At the HSE06 with spin–orbit coupling level, electron carriers in monoclinic S₂Sb₂Se (C2/m) shows a peak relaxation-time-normalized power factor at 300 K of 10 ×10¹⁰ W/(m K² s), a peak relaxation-time-normalized power factor at 600 K of 22 ×10¹⁰ W/(m K² s) and a peak relaxation-time-normalized power factor at 900 K of 29 ×10¹⁰ W/(m K² s).
At the HSE06 with spin–orbit coupling level, electron carriers in spinel-type Al₂HgSe₄ shows a peak relaxation-time-normalized power factor at 300 K of 1.1 ×10¹⁰ W/(m K² s), a peak relaxation-time-normalized power factor at 600 K of 3.6 ×10¹⁰ W/(m K² s) and a peak relaxation-time-normalized power factor at 900 K of 7.9 ×10¹⁰ W/(m K² s).